Simulation summary

- CH3NH2 on a Si–Si dimer of Si(100): Serenity (CCSD(T)-in-PBE projector embedding) E_b (intact molecule) 1.55 eV, barrier height for hydrogen transfer 0.820 eV, binding energy of the dissociated state 2.83 eV, energy released on dissociation 1.28 eV
- CH3SeH adsorbed on a Ge–Ge dimer of the Si(100) surface under −3% strain: PySCF (PBE-D3) E_b (intact molecule) 0.979 eV, barrier height for hydrogen transfer 0.087 eV, binding energy of the dissociated state 2.26 eV, energy released on dissociation 1.29 eV